Calculated properties

Q: What does r2SCAN+rVV10 give for rutile SnO2?
A: The cell volume V is 72.01 Å³ and the number of atoms in the cell is 6.

Q: What does PET-OMat-S (machine-learned potential) give for Pr2SnPb2 [No. 127]?
A: The cell volume is 315.3 Å³ and the number of atoms in the cell is 10.

Q: What does r²SCAN give for NaCl-type LuBi?
A: The unit-cell volume (8 atoms) is 238.6 Å³.

Task: estimate the HSE result for Nb4W [No. 166].
Answer: cell volume (hexagonal axes, 15 atoms) 260.0 Å³

Task: estimate the r²SCAN result for Ba3Ru2IrO9 [No. 166].
Answer: unit cell volume (hexagonal axes, Z = 3) 626.9 Å³

Task: estimate the vdW-DF-cx result for MoI2 [No. 64].
Answer: volume of the unit cell 2476 Å³, number of formula units Z 24 and volume per atom 34.39 Å³

Q: What does PBE+U give for Gd3Sc8Ru4 [No. 225]?
A: The conventional cell volume (Z = 8) is 2586 Å³.

Task: estimate the PET-OMat-S (machine-learned potential) result for MoFeCoPb [No. 216].
Answer: unit cell volume (Z = 4) 239.8 Å³

Q: What does r²SCAN give for Y2ZnTiO6 [No. 14]?
A: The cell volume V is 227.6 Å³ and the number of atoms in the cell is 20.

Task: estimate the SevenNet-l3i5 (machine-learned potential) result for LuAgOSe [No. 129].
Answer: cell volume (8 atoms) 144.0 Å³ and volume per atom 18.00 Å³

Q: What does r²SCAN give for LiSr3Pd2H9 [No. 123]?
A: The cell volume V is 168.0 Å³, the number of formula units Z is 1 and the volume per atom is 11.20 Å³.

Task: estimate the r²SCAN result for Ce2O2Te [No. 164].
Answer: unit cell volume (Z = 1) 108.3 Å³